| Crystal | Symmetry | Theory | Result |
|---|---|---|---|
| C22H28N2O6 | #2 | r²SCAN+rVV10 | average QTAIM atomic volume of C 10.2 Å3; average QTAIM atomic volume of H 5.4 Å3; average QTAIM atomic volume of O 15.9 Å3; average QTAIM atomic volume of N 12.9 Å3 |
| Ta3NbCo2 | Fmm2 | DFT (r2SCAN) | average QTAIM atomic volume of Ta 16.1 Å3; average QTAIM atomic volume of Nb 15.1 Å3; average QTAIM atomic volume of Co 14.2 Å3 |
| C15H17N5S2 | #2 | r²SCAN+rVV10 | average QTAIM atomic volume of C 9.2 Å3; average QTAIM atomic volume of H 6.3 Å3; average QTAIM atomic volume of N 13.1 Å3; average QTAIM atomic volume of S 29.3 Å3 |
| Ba5SiAt4 | I4/m | r²SCAN+rVV10 | average QTAIM atomic volume of Ba 32.5 Å3; average QTAIM atomic volume of Si 56.0 Å3; average QTAIM atomic volume of At 56.7 Å3 |
| YAgAuZn | #216 | DFT (r2SCAN) | average QTAIM atomic volume of Y 14.4 Å3; average QTAIM atomic volume of Ag 21.5 Å3; average QTAIM atomic volume of Au 25.8 Å3; average QTAIM atomic volume of Zn 16.1 Å3 |
| CsKB2Br8 | #147 | r²SCAN+rVV10 | average QTAIM atomic volume of Cs 38.9 Å3; average QTAIM atomic volume of K 22.6 Å3; average QTAIM atomic volume of B 4.4 Å3; average QTAIM atomic volume of Br 37.7 Å3 |
| FeRuRh3 | #11 | DFT (r2SCAN) | average QTAIM atomic volume of Fe 10.0 Å3; average QTAIM atomic volume of Ru 14.0 Å3; average QTAIM atomic volume of Rh 14.4 Å3 |
| Sc5Ru4Pb | #123 | DFT (r2SCAN) | average QTAIM atomic volume of Sc 10.6 Å3; average QTAIM atomic volume of Ru 23.7 Å3; average QTAIM atomic volume of Pb 30.8 Å3 |